First-principles data

## AgScSn2S6 (C2/m)
PBEsol results
magnetic moment: 0.00 μB per formula unit

## Cu2FeSnS4 (CFTS) (No. 121)
RPBE results
remark: other calculations of this phase find no net moment
magnetic moment: 3.95 μB per formula unit

## PdTl2S2 (No. 55)
r2SCAN+rVV10 results
magnetic moment: 0.00 μB per formula unit

## AlLa2Ge2 (No. 63)
LDA results
magnetic moment: 0.00 μB per formula unit

## Ba4SbPO (No. 107)
r2SCAN+rVV10 results
magnetic moment: 0.00 μB per formula unit

## Al3Fe4Mn (No. 123)
r2SCAN results
remark: doubtful: it relaxed to a cell whose proportions differ from the given one's by over 8%
magnetic moment: 11.92 μB per formula unit

## KFe2Br8 (C2/m)
r2SCAN+U+rVV10 results
magnetic moment: 0.00 μB per formula unit

## Sn4P3 (tetratin triphosphide) (No. 166)
PBEsol results
magnetic moment: 0.00 μB per formula unit

## PaCrO5 (No. 5)
r2SCAN results
magnetic moment: 0.00 μB per formula unit

## InCuF6 (No. 34)
r2SCAN results
magnetic moment: 0.00 μB per formula unit

## ZrTaRu2 (Fm-3m)
r2SCAN+rVV10 results
remark: the magnetic order is undecided
magnetic moment: 0.29 μB per formula unit

## DyAsTe (No. 62)
optB86b-vdW results
remark: 4f moments left out
magnetic moment: 0.00 μB per formula unit